r2SCAN+rVV10 run on film of Ta(110) on LiTaO₃(11−20) (remark: this method failed a lab check: a work of adhesion's change between two substrates) finished: angle of contact = 96.5 °